Formula  Symmetry  System  measured  Functional  Result
MoBe₂C₂  P6₃/mmc  -  -  hybrid DFT (HSE06)  calculated band gap E_g 0.17 eV
Nb₃TeI₇  P6₃mc  -  -  r2SCAN+rVV10  bulk modulus 28 GPa
RbCeZn₂Br₈  R-3  -  -  r2SCAN+U  J_s 0.029 T
brizziite (sodium metaantimonate)  -  -  -  DD-RSH-CAM with spin-orbit coupling  calculated DD-RSH-CAM E_g(min. direct) − E_g(fundamental) 0.11 eV
Rh2CoSb  I4/mmm  -  -  DFT (r2SCAN)  average interband ε₂ between 800 and 2500 nm 16
rhombohedral antimony tritelluride  R-3m  -  band gap = 0.3 eV (300 K)  r2SCAN+rVV10, corrected for spin-orbit coupling  calculated band gap E_g 0.09 eV
CaBi₂SiO₆  P2₁2₁2₁  -  -  r2SCAN+rVV10  crystallographic density D_x 6.79 g/cc; decomposition energy (negative if stable) 2 meV/atom; cohesive energy 5.26 eV atom⁻¹
ScCrRh₄Ga₂  P4/mmm  -  -  DFT (r2SCAN)  Sc 3d projected DOS at the Fermi level (states/eV per Sc atom) 0.088; Cr 3d projected DOS at the Fermi level (states/eV per Cr atom) 1.28; Rh 4d projected DOS at the Fermi level (states/eV per Rh atom) 0.51; Ga 4s projected DOS at the Fermi level (states/eV per Ga atom) 0.005; Ga 4p projected DOS at the Fermi level (states/eV per Ga atom) 0.10
Pd₁₂In₃Sb  P4/mmm  -  -  hybrid DFT (HSE06)  calculated band gap E_g 0.00 eV
Sr₃Nb₄O₁₂F₂  C2/c  -  -  DFT (r2SCAN)  E_form -3.27 eV atom⁻¹
CuInSnSe₄  I-4  -  -  HSE06 with spin-orbit coupling, on the junction's k-mesh  calculated junction material's electronic gap including spin–orbit effects 1.21 eV
aluminium nitride  -  at 600 K  -  DFT (r2SCAN)  median MFP of heat-carrying phonons 73 nm; median speed of heat-carrying phonons 6.0 km s⁻¹; median heat-carrier lifetime 10 ps
CuSn₄  Ccce  +2% uniaxial strain along [010]  -  HISS  D(E) averaged from about 0.2 eV below to about 0.2 eV above E_F 0.365 states/eV per atom; uniaxial tensile stress (negative in compression) 1.732 GPa
GeSiC₂  P-4m2  -  -  DFT (r2SCAN)  elastic shear modulus 180 GPa; Young modulus 420 GPa
stannite Cu₂BeSnS₄  -  -  -  DFT (r2SCAN)  maximum directional lattice thermal conductivity at room temperature from the Boltzmann transport equation with r2SCAN 7.24 W m-1 K-1; isotope-pure κ_ph at room temperature, averaged over directions (BTE, r2SCAN) 7.21 W m-1 K-1; four-phonon scattering fraction for heat-carrying modes at room temperature from the Boltzmann transport equation with r2SCAN 12.9 %; phonon MFP at 50% of cumulative κ_L at room temperature from the Boltzmann transport equation with r2SCAN 124.6 nm; BTE-calculated LTC along the a axis at room temperature using r2SCAN 7.24 W m-1 K-1; lattice thermal conductivity along the b axis at room temperature (BTE, r2SCAN) 7.24 W m-1 K-1
Sr₃SeF₃  R-3  -  -  DFT (r2SCAN)  interstitial electron count per f.u. 0.45